Simulation summary

According to r²SCAN+U, CoAs2Te2O10 (P-1) has a Neel temperature of 12 K, a mean field temperature of 22 K, a Curie Weiss temperature of -21 K, a magnon bandwidth of 3.9 meV, a fastest magnon speed of 3.2 km/s and a slowest magnon speed of 0.51 km/s.

At the CAM-B3LYP+SOC level, Na2GeTeO6 (R-3) (on the lattice of Na2TiTeO6) shows a calculated smallest direct gap of 4.926 eV.

According to r²SCAN+rVV10, Ag16Hg8MnSn7Se32 (Cm) has a calculated band gap of 0.00 eV.

According to r2SCAN, Al2Sn4O10(O2) (P-1) has an electronic permittivity by r2SCAN of 3.30.

At the r²SCAN+rVV10 level, a (10-17)-oriented CaCdS2 surface (R-3m) shows a surface energy of 0.75 J/m2.

According to r2SCAN, BaSrTa2O7 (Immm) (at 600 K) has a lattice thermal conductivity of 2.5 W/(m K), an isotopically pure lattice thermal conductivity of 2.5 W/(m K), a lattice thermal conductivity in 100 nm grains of 2.2 W/(m K), a lattice thermal diffusivity of 0.93 mm²/s, an isochoric heat capacity of 2.68 MJ/(m³ K) and a heat capacity weighted anharmonic linewidth percent of frequency of 5.9.

At the HSE06 level, CuYTe2 (R3m) (on the lattice of CuInTe2) shows a lowest optical phonon at the zone centre (negative if imaginary) of 13.80 cm⁻¹.

According to PBEsol, TiNbAu (P4/nmm) (at 16 GPa) (remark: without LO-TO splitting) has a top optical phonon of 280 cm-1.

According to r²SCAN+rVV10, K2UTe2Se (C2/m) has a net moment of 0.33 μB/atom.

At the r2SCAN level, the (331) surface of InGa7As8 (F-43m) (remark: may be polar) shows a surface energy of 0.87 J/m2.

At the r2SCAN level, Li2Ca2Si5O13 (P-1) shows an elastic constant (C24) of -6.7 GPa, an elastic constant (C25) of 3.9 GPa, an elastic constant (C26) of -8.8 GPa, an elastic constant (C34) of 0.0 GPa, an elastic constant (C35) of 0.2 GPa and an elastic constant (C36) of -0.1 GPa.

According to r²SCAN+rVV10, I4/mmm NbPd3(001) on I41md NbAs(001) has a shortest distance across of 2.51 Å.

According to r²SCAN shifted to the HSE06 gap, Rb4AmF10 (C2/m) has a calculated onset above band gap of 0.79 eV, an onset of direct absorption at 10 per μm of 3.48 eV, a direct absorption at 589 nm of 0.00 per μm and an efficiency of an ideal solar cell 0.5 μm thick by direct absorption of 2.3 %.

According to r2SCAN, a (10-11)-oriented Mg2Ni3Ga surface (R-3m) (outermost layer a half-occupied layer of Ni, subsurface Mg) has a work function of 3.45 eV.

According to r2SCAN, KZn(HSO4)(SO4)·2H2O (P1) has a nearest neighbours (H–O) of 0.97 Å, a nearest neighbours (S–O) of 1.45 Å, a nearest neighbours (Zn–O) of 2.05 Å and a nearest neighbours (K–O) of 2.69 Å.

At the HISS level, Cs2SeCl4Br2 (I4/mmm) shows an elastic constant C13 of 6.20 GPa, an elastic constant C33 of 14.12 GPa, an elastic constant C44 of 6.03 GPa, a Poisson's ratio (Hill average) of 0.254, a longitudinal speed of sound in a polycrystal of 2.172 km/s and a transverse speed of sound in a polycrystal of 1.247 km/s.

At the r²SCAN+rVV10 level, non-crystalline Hf0.63Si0.37O2 (remark: a learned potential made the glass; this method failed its lab check; its conductivities tend to be low) shows a Allen-Feldman thermal conductivity (100 K) of 0.342 W/(m K), a Allen-Feldman thermal conductivity (150 K) of 0.460 W/(m K), a Allen-Feldman thermal conductivity (200 K) of 0.548 W/(m K), a Allen-Feldman thermal conductivity (250 K) of 0.613 W/(m K), a Allen-Feldman thermal conductivity (400 K) of 0.726 W/(m K) and a Allen-Feldman thermal conductivity (500 K) of 0.765 W/(m K).

At the PBEsol level, PbS2 (Pnnm) shows a lowest optical phonon at the zone centre (negative if imaginary) of -48.09 cm⁻¹.

At the HSE06+D3 level, P2TeO8 (C2/m) shows a calculated band gap of 3.48 eV.

According to r²SCAN+rVV10, amorphous Ga39Sn39Zn22 oxide (remark: a learned potential made the glass) has a harmonic heat capacity (500 K) of 0.508 J/(g K) and a harmonic heat capacity (600 K) of 0.525 J/(g K).

At the r²SCAN+rVV10 shifted to the HSE06 gap level, Tl2Bi2SnS6 (P-31m) shows a refractive index at 589 nm (across c) of 3.47 and a refractive index at 589 nm (along c) of 3.68.

According to r2SCAN, Ba2Sr6Ag (Fm-3m) has an energy of formation of -0.06 eV/atom.

At the r²SCAN+rVV10 level, K3VS4 (Pnma) (remark: without LO-TO splitting) shows a top optical phonon of 510 cm-1.

At the HSE06 + spin-orbit coupling level, hole carriers in Ca6ZrS8 (Fm-3m) shows a highest power factor over relaxation time (with a coefficient of at least 100 microvolt per K, 300 K) of 9.0 ×10¹⁰ W/(m K² s).